First-principles data

MACE-MPA-0 (machine-learned potential) predicts that MgIn2SnO6 [R3] has a unit-cell volume (hexagonal axes, 30 atoms) of 370.3 Å³.

DFT (PBEsol) predicts that AsVO4 [I4_1/amd] has a cell volume V of 284.6 Å³ and a number of formula units Z of 4.

r2SCAN meta-GGA predicts that KSbF6 [Fm-3m] has a unit-cell volume (Z = 4) of 733.0 Å³ and a volume per atom of 22.91 Å³.

r2SCAN meta-GGA predicts that Tm2PdGe3 [P6/mmm] has a volume of the conventional unit cell of 238.3 Å³ and a number of formula units Z of 2.

DFT-LDA gives YTaO4 [P-4m2] a unit cell volume of 65.82 Å³ and a number of formula units Z of 1.

DFT (PBEsol) gives Hg5SeTe4 [I-4] a unit cell volume of 668.1 Å³ and a number of atoms in the cell of 20.

EAM (force field) predicts that ZrTa4 [Fmmm] has a unit cell volume of 377.4 Å³, a number of atoms in the cell of 20 and a volume per atom of 18.87 Å³.

r²SCAN+rVV10 predicts that C10H8Er2N4O14S [C2/c] has a unit cell volume of 1666 Å³, a number of formula units Z of 4 and a volume per atom of 10.68 Å³.